Computed values

| Compound | Symmetry | Method | Result |
|---|---|---|---|
| SnGe2 | Imm2 | DFT (r2SCAN) | unit-cell volume 320.6 Å³; number of formula units Z 4 |
| Ca5GeP2 | I4/mcm | DFT (r2SCAN) | unit-cell volume 835.8 Å³; number of formula units Z 4 |
| NaMn2ScO6 | Pmmn | DFT (r2SCAN) | cell volume V 193.8 Å³; number of formula units Z 2 |
| GdPt8 | R-3m | DFT (PBE) | unit cell volume (hexagonal axes) 500.3 Å³; number of formula units Z 3 |
| ZnS | Pm-3m | DFT (PBEsol) | conventional cell volume 30.89 Å³; number of atoms in the cell 2 |
| Mg2GeSe4 | Pnma | DFT (PBEsol) | cell volume (28 atoms) 663.0 Å³ |
| Mg2C3 | C2/m | DFT (r2SCAN) | unit cell volume (10 atoms) 107.9 Å³ |
| Be2HfN2 | P63/mmc | DFT (r2SCAN) | cell volume (10 atoms) 84.50 Å³; volume per atom 8.450 Å³ |